First-principles data

Nowotny–Juza MgLiAs by r2SCAN meta-GGA -> energy of formation -0.57 eV/atom
amorphous aluminum-nitrogen-oxygen (42.9 at.% Al, 14.3 at.% N and 42.9 at.% O), nitrogen interstitial, avg. over sites by HSE06 hybrid DFT (remark: this method missed its lab check in oxides; a learned potential made the glass) -> vertical level above valence band (charge +1 to 0) 3.57 eV, vertical level below conduction band (charge +1 to 0) 1.00 eV, vertical level above valence band (charge 0 to +1) 0.06 eV, vertical level below conduction band (charge 0 to +1) 4.63 eV, vertical level above valence band (charge 0 to -1) 3.97 eV, vertical level below conduction band (charge 0 to -1) 0.60 eV
Mo6AgTe6 (C2/m, No. 12) by r²SCAN+rVV10 -> density 7.38 g/cm³, energy above competing phases -8 meV/atom, cohesive energy 4.41 eV/atom, states at Fermi level 0.28 per eV per atom
L12 SnNi3, (110) facet, outermost layer a half layer of NiSn, subsurface 2 Ni by r2SCAN meta-GGA -> work function 4.54 eV